First-principles data

DFT (r2SCAN) gives Ni3Zn22 (space group C2/m) a unit cell volume of 680.5 Å³, a number of formula units Z of 2 and a volume per atom of 13.61 Å³.